Simulation summary

| Crystal | Space group | Theory | Result |
|---|---|---|---|
| MgYAlGe$_{2}$ | P3m1 | HSE06 | unit cell volume (Z = 1) 108.9 Å³; volume per atom 21.79 Å³ |
| InCu | P6$_{3}$/mmc | PET-OMat-S (machine-learned potential) | unit cell volume (4 atoms) 77.70 Å³ |
| NaBa$_{2}$Nb$_{3}$O$_{10}$ | Amm2 | r2SCAN | unit cell volume (Z = 2) 460.2 Å³ |
| WCo$_{2}$RuP$_{4}$ | P$\bar{6}$m2 | r2SCAN | unit cell volume 103.4 Å³; number of atoms in the cell 8 |
| MgCdHg$_{2}$Te$_{4}$ | Pm | PET-MAD-S 1.6 (machine-learned potential) | unit cell volume 280.1 Å³; number of formula units Z 1 |
| Ti$_{2}$Zn$_{2}$Ga | Cmmm | r2SCAN | unit cell volume 155.3 Å³; number of formula units Z 2 |
| monoclinic HfO2 | P21/c | CHGNet 0.3.0 (machine-learned potential) | unit cell volume (12 atoms) 140.5 Å³ |
| RbLaAl$_{2}$Ge$_{2}$ | Pmm2 | PBE | unit cell volume (6 atoms) 159.4 Å³; volume per atom 26.56 Å³ |
| Sr$_{2}$ZrNbO$_{6}$ | C2/m | SevenNet-0 (machine-learned potential) | unit cell volume (Z = 2) 279.3 Å³ |
| Al$_{5}$In$_{3}$P$_{2}$Bi$_{2}$Sb$_{4}$ | Cm | PBE | unit cell volume 985.0 Å³; number of atoms in the cell 32 |
| MgZnTeS | R3m | r2SCAN+rVV10 | unit cell volume (hexagonal axes) 305.8 Å³; number of formula units Z 3 |
| ScZnAlO$_{4}$ | R3m | PET-MAD-S 1.6 (machine-learned potential) | unit cell volume (hexagonal axes) 237.9 Å³; number of atoms in the cell 21 |
| LaPtGe | I4$_{1}$md | r2SCAN | unit cell volume 276.7 Å³; number of formula units Z 4 |
| Y$_{3}$Sc$_{2}$InN$_{6}$ | Cm | PET-MAD-S 1.6 (machine-learned potential) | unit cell volume 317.9 Å³; number of atoms in the cell 24 |
| ZrSn2 | I4/mcm | PBEsol | unit cell volume 304.2 Å³; number of atoms in the cell 12 |
| TaNb5N6 | P-6 | OFR2 | unit cell volume (12 atoms) 136.3 Å³; volume per atom 11.35 Å³ |
| RbK4CuO2S | P4/mmm | HISS+SOC | unit cell volume (9 atoms) 242.9 Å³ |
| ordered Mg$_{0.2}$Zn$_{0.8}$O | Cm | SevenNet-l3i5 (machine-learned potential) | unit cell volume 247.1 Å³; number of atoms in the cell 20; volume per atom 12.36 Å³ |
| Gd2SnO4 | P21/m | r2SCAN+rVV10 | unit cell volume (14 atoms) 241.5 Å³; volume per atom 17.25 Å³ |
| Zr$_{4}$FeCo | I422 | PBEsol | unit cell volume (Z = 2) 214.8 Å³ |
| Pb$_{3}$Cd$_{2}$SeTe$_{4}$ | R$\bar{3}$m | TM | unit cell volume (hexagonal axes, 30 atoms) 900.1 Å³ |
| Ba3Bi2TeO9 | P-3c1 | r2SCAN | unit cell volume (30 atoms) 495.3 Å³; volume per atom 16.51 Å³ |
| Ga$_{3}$AlTa$_{2}$Sb$_{2}$O$_{16}$ | P2 | r2SCAN | unit cell volume 251.5 Å³; number of atoms in the cell 24; volume per atom 10.48 Å³ |
| AsF$_{5}$ | I4/m | r2SCAN+D4 | unit cell volume 151.0 Å³; number of atoms in the cell 12 |